First-principles data

DFT (r2SCAN) gives ordered Hf0.5Zr0.5O2 (No. 88) a frequency of the highest optical mode at Γ in the computed cell of 718.8 cm-1 and an energy of mixing ΔE_mix (reference states: HfO2 and ZrO2, both in space group P42/nmc) of 0.851 meV atom⁻¹. DFT (PBEsol) predicts that cubic CsVN2 (No. 227) has a frequency of the highest optical mode at Γ in the computed cell of 1034 cm-1.